1. Pb2SnSiP4 in I-4: DFT (r2SCAN) volume of the conventional unit cell 400.4 Å³, number of formula units Z 2
2. BiSn$_2$SbSe$_4$S in No. 8: DFT (r2SCAN) unit cell volume 520.9 Å³, number of formula units Z 2
3. AlGa$_2$InPN$_3$ in No. 8: DFT (PBEsol) volume of the unit cell (Z = 2) 225.9 Å³
4. MgLa$_4$Te$_7$ in No. 8: r2SCAN+rVV10 unit cell volume 828.7 Å³, number of atoms in the cell 24, volume per atom 34.53 Å³
5. sulvanite NbCu$_3$Se$_4$: r2SCAN+rVV10 unit cell volume 176.7 Å³, number of formula units Z 1
6. Ta$_7$Ti in No. 123: DFT (PBEsol) unit cell volume 140.1 Å³, number of atoms in the cell 8
7. BiScOS$_2$ in No. 46: SevenNet-0 (machine-learned potential) unit cell volume 384.1 Å³, number of atoms in the cell 20
8. Al$_4$Ni$_3$Co$_2$ in No. 47: DFT (PBEsol) unit-cell volume 126.2 Å³, number of formula units Z 1, volume per atom 14.02 Å³
9. Li2FeAlO4 in Pc: r2SCAN+U unit cell volume (16 atoms) 169.3 Å³, volume per atom 10.58 Å³
10. wurtzite MgO in P63mc: PET-OMAD-S (machine-learned potential) conventional cell volume (4 atoms) 47.59 Å³
11. H$_4$MgCdO$_4$ in No. 12: PBEsol+D3(BJ) unit cell volume 167.8 Å³, number of formula units Z 2
12. RhIr$_3$ in No. 221: hybrid DFT (HSE06) cell volume (4 atoms) 55.39 Å³
13. Na2H16SO12 in P-1: rVV10 unit cell volume (Z = 2) 532.0 Å³
14. AgRuY$_2$C in No. 123: HISS cell volume V 95.64 Å³, number of formula units Z 1, volume per atom 19.13 Å³
15. PbK$_2$I$_4$ in No. 12: DFT (PBEsol) cell volume V (Z = 2) 593.1 Å³
16. PdMo in No. 166: DFT (r2SCAN) cell volume (hexagonal axes) 90.93 Å³, number of atoms in the cell 6, volume per atom 15.15 Å³
17. Zn$_3$HgSnS$_3$Te$_2$ in No. 8: r2SCAN+rVV10 volume of the conventional unit cell 507.4 Å³, number of atoms in the cell 20
18. GaAuRb$_2$Cl$_6$ in No. 225: PW91 volume of the unit cell (40 atoms) 1085 Å³
19. AlInCu$_2$O$_4$ in No. 10: DFT (PBEsol) unit cell volume 94.00 Å³, number of formula units Z 1, volume per atom 11.75 Å³
20. FeIn$_2$Cu$_3$S$_6$ in No. 5: PET-OMat-S (machine-learned potential) (remark: not the ground state) unit cell volume (Z = 2) 493.1 Å³
21. MoY$_3$O$_6$ in No. 148: r2SCAN+U cell volume V (hexagonal axes) 853.2 Å³, number of formula units Z 6
22. Pd$_4$SbTe$_6$I in No. 156: r2SCAN+rVV10 cell volume (Z = 1) 304.0 Å³
23. InAgTe$_2$ in No. 123: DFT (PBEsol) unit cell volume 104.7 Å³, number of formula units Z 1
24. AlGa3TeSe2S in Pm: r2SCAN+D3(BJ) unit cell volume 205.6 Å³, number of formula units Z 1